YNiGa2 in Cmmm by r2SCAN → imaginary part of the interband dielectric function at 3 eV 8.3, imaginary part of the interband dielectric function at 5 eV 9.1
Sc5Pd4Sn in P4/mmm by r2SCAN → imaginary part of the interband dielectric function at 3 eV 8.4, imaginary part of the interband dielectric function at 5 eV 13
CaNi in P63/mmc by r²SCAN+rVV10 → imaginary part of the interband dielectric function at 0.5 eV 16, imaginary part of the interband dielectric function at 0.75 eV 36, imaginary part of the interband dielectric function at 1 eV 25, imaginary part of the interband dielectric function at 1.25 eV 13, imaginary part of the interband dielectric function at 1.5 eV 13, imaginary part of the interband dielectric function at 2 eV 10
SrPd4In6 in I-42m by r2SCAN → imaginary part of the interband dielectric function at 3 eV 11, imaginary part of the interband dielectric function at 5 eV 4.9
Nb14PtSn in Cmmm by r2SCAN → imaginary part of the interband dielectric function at 0.5 eV 141, imaginary part of the interband dielectric function at 0.75 eV 81, imaginary part of the interband dielectric function at 1 eV 56, imaginary part of the interband dielectric function at 1.25 eV 40, imaginary part of the interband dielectric function at 1.5 eV 34, imaginary part of the interband dielectric function at 2 eV 25
TaSn2 in Fddd by r2SCAN → imaginary part of the interband dielectric function at 0.5 eV 70, imaginary part of the interband dielectric function at 0.75 eV 45, imaginary part of the interband dielectric function at 1 eV 30, imaginary part of the interband dielectric function at 1.25 eV 23, imaginary part of the interband dielectric function at 1.5 eV 20, imaginary part of the interband dielectric function at 2 eV 20
ZrTiSn in P4/nmm by r2SCAN → imaginary part of the interband dielectric function at 3 eV 13, imaginary part of the interband dielectric function at 5 eV 8.0
Ba2In3Bi2 in C2/m by r²SCAN+rVV10 → imaginary part of the interband dielectric function at 3 eV 14, imaginary part of the interband dielectric function at 5 eV 5.8